First-principles data

According to r2SCAN, 2H-CuScO2 has a cell volume V (8 atoms) of 101.7 Å³.